Within r2SCAN meta-GGA, YMg11 in I41/amd is found to have a σ_abs/V for a small spherical nanoparticle in water at λ = 400–700 nm of 8.8 μm²/μm³ and a σ_abs/V for a small spherical nanoparticle in water at λ = 700–1350 nm of 2.1 μm²/μm³.
Within r2SCAN meta-GGA, Hf3Si in Cmcm is found to have a ρ_calc of 11.76 g/cm³, a decomposition energy ΔE_d (compound minus competing phases) of 84 meV per atom, a cohesive energy per atom of 6.50 eV per atom and a DOS at the Fermi level of 0.71 per eV per atom.
V4Rh3Pt in Pmma was studied in r2SCAN meta-GGA, where its density of states at the Fermi level equals 0.92 per eV per atom.
Within r2SCAN meta-GGA, Li2MnCl4 in I-42m ((001) plane strained biaxially by +2.4%, remaining dimensions unchanged) is found to have a magnetization M of 0.7 μB per atom.
Within r2SCAN meta-GGA, Be_B–V_B in cubic BAs (remark: at or just beyond a band edge in HSE06) is found to have a (+/0) level relative to the valence band maximum of -0.13 eV.
Within GGA-PBEsol, the point defect Ni_Pd (site 1 of 5) in CrPd14Ag in P4/mmm (1 of 28 replaced) (remark: doubtful) is found to have a net spin magnetic moment per cell of 6.053 Bohr magnetons.
the Na2Zn2O3 (10-2) surface in P21/c (terminated by Na over Zn, from the bulk band edges) was studied in HSE06 hybrid DFT, where its surface EA equals 1.8 eV.
Within r2SCAN+rVV10, LaRu2 (110) grown on bismuth sulfide (100) (remark: this method failed a lab check: work of separation) is found to have a separation work of 2.17 J/m^2.
Ti4CAs2P in P-3m1 was studied in r2SCAN meta-GGA (remark: metallic, and in good metals electrons carry most of the heat), where its K/G equals 1.55, its longitudinal sound velocity equals 7.35 km s⁻¹, its transverse speed of sound equals 4.33 km s⁻¹, its mean sound speed equals 4.80 km s⁻¹, its characteristic Debye temperature Θ equals 583 K and its lower limit of lattice thermal conductivity equals 1.5 W/m·K.
Within PET-MAD-S 1.6 (machine-learned potential), Ti3NbRu4 in Pmmm is found to have a lowest optical phonon frequency at Γ (imaginary shown as negative) of 97.87 cm⁻¹.
Within r2SCAN meta-GGA, CaCu4Ga8 in I4/mmm is found to have an average Ca Bader charge of 1.33 e, an average Cu Bader charge of -0.23 e and an average Ga Bader charge of -0.05 e.
Ti3TeSe6 in P-3m1 was studied in HSE06 hybrid DFT, where its size of the largest magnetic moment inside any tellurium atomic sphere equals 0.13 Bohr magnetons.